Computed values

At the r2SCAN+U level, CrV₂MoO₆ [#146] (at 600 K) shows a frequency below which heat is carried (50%) of 91 cm-1 and a frequency below which heat is carried (90%) of 229 cm-1.